Simulation summary

Compound & Symmetry & Functional & Remark & Result \\
\hline
α-Li3BN2 & - & r2SCAN+rVV10 & - & conventional cell volume 110.2 Å³; number of atoms in the cell 12; volume per atom 9.180 Å³ \\
r-BS & R-3m & r2SCAN+rVV10 & - & unit cell volume (hexagonal axes) 164.6 Å³; number of atoms in the cell 12 \\
hexagonal WSi2 & - & DFT (LDA) & - & volume of the conventional unit cell 118.7 Å³; number of formula units Z 3 \\
triclinic Pb2ZnBeP2As2 & P1 & hybrid DFT (HSE06) & - & volume of the unit cell 188.2 Å³; number of formula units Z 1 \\
monoclinic SbNSe & P2_1/c & HSE06+D3(BJ) & doubtful: the cell isn't fully relaxed & unit cell volume 364.4 Å³; number of formula units Z 4; volume per atom 30.37 Å³ \\
tetragonal Ba7O16 & I4/mmm & r2SCAN+rVV10 & - & unit cell volume (Z = 2) 786.6 Å³; volume per atom 17.10 Å³ \\
orthorhombic Sn2AlIn2Mg & Ibam & DFT-PBEsol & - & unit cell volume (24 atoms) 590.1 Å³; volume per atom 24.59 Å³ \\
rhombohedral CoTi3S6 & R-3 & DFT (r2SCAN) & - & cell volume (hexagonal axes, Z = 3) 495.0 Å³ \\
tetragonal ZrAlAgSe4 & I-4 & PET-OMAD-S (machine-learned potential) & - & unit-cell volume (Z = 2) 375.0 Å³ \\
monoclinic CdCu2GeTeSe3 & Cm & r2SCAN+rVV10 & - & conventional cell volume 385.0 Å³; number of atoms in the cell 16; volume per atom 24.06 Å³ \\
trigonal CoCuRu & P3m1 & DFT-PBEsol & - & cell volume V 35.75 Å³; number of atoms in the cell 3 \\
Sr2C2O & Pnma & DFT (r2SCAN) & - & volume of the unit cell 726.8 Å³; number of formula units Z 8 \\
wolframite-type InVO4 & P2/c & hybrid DFT (HSE06) & - & unit-cell volume 131.3 Å³; number of atoms in the cell 12 \\
cubic TaYBa2O6 & Fm-3m & DFT (LDA) & - & unit cell volume (40 atoms) 580.4 Å³; volume per atom 14.51 Å³ \\
tetragonal Ga2BaLi2 & I4/mmm & RPBE & - & volume of the conventional unit cell (Z = 2) 255.7 Å³ \\
monoclinic Ga4InCu2 & C2/m & SOGGA & - & unit cell volume (Z = 2) 232.4 Å³ \\
Ge2Y2O5 & P-3m1 & rev-vdW-DF2 & - & unit cell volume (Z = 1) 132.7 Å³ \\
TaPt & R-3m & rMS-RPBEl & - & conventional cell volume (hexagonal axes) 97.05 Å³; number of formula units Z 3 \\
orthorhombic RhEr3B4 & Pmmm & DFT-PBEsol & - & unit cell volume 106.2 Å³; number of formula units Z 1 \\
monoclinic KMo3O14P2 & P2_1/m & r2SCAN+U & - & unit-cell volume 553.6 Å³; number of formula units Z 2 \\
tetragonal Mn5N3 & I4/mmm & DFT (r2SCAN) & - & conventional cell volume (16 atoms) 171.5 Å³ \\
Ti2ZnAl & P4/mmm & DFT (r2SCAN) & - & unit cell volume 62.34 Å³; number of formula units Z 1 \\
tetragonal GaAuS2 & I-42d & DFT (LDA) & - & unit cell volume 328.7 Å³; number of atoms in the cell 16 \\
monoclinic BeHgO2 & P2_1 & r2SCAN+rVV10 & - & unit cell volume (32 atoms) 391.7 Å³; volume per atom 12.24 Å³ \\